First-principles data

With HSE06, we obtain for Tb substituting for In in GaInS3 in Cmc2_1 (remark: 4f levels left out) a transition level ε(2+/0) measured from the VBM of 0.20 eV and a transition level ε(2+/0) measured down from the CBM of 2.57 eV. Calculations on a pair made of a carbon dopant on a silicon site and a germanium vacancy (C_Si–V_Ge) in zinc-blende SiGe in F-43m, cubic (atomically ordered alloy) with HSE06 (remark: C_Si–v_Ge(0) can rearrange into a lower defect; C_Si–v_Ge(-1) can rearrange into a lower defect) yield a transition level ε(0/−) measured from the VBM of 0.43 eV and a transition level ε(0/−) measured down from the CBM of 0.66 eV. Calculations on a pair made of an aluminum dopant on a silicon site and silicon on the hafnium site (Al_Si–Si_Hf) in HfSiO4 in I4_1/amd, tetragonal with HSE06 (remark: Al_Si–Si_Hf can rearrange into a lower defect) yield a transition level ε(0/−) measured from the VBM of 0.99 eV, a transition level ε(0/−) measured down from the CBM of 6.25 eV, a transition level ε(−/2−) measured from the VBM of 5.60 eV, a transition level ε(−/2−) measured down from the CBM of 1.64 eV, a transition level ε(2−/3−) measured from the VBM of 5.94 eV and a transition level ε(2−/3−) measured down from the CBM of 1.30 eV. Calculations on a pair made of a germanium dopant on a silicon site and a silicon vacancy (Ge_Si–V_Si) in 4H-SiC with r2SCAN (remark: Ge_Si–v_Si(0) can rearrange into a lower defect; Ge_Si–v_Si can rearrange into a lower defect) yield a transition level ε(0/−) measured from the VBM of 0.92 eV.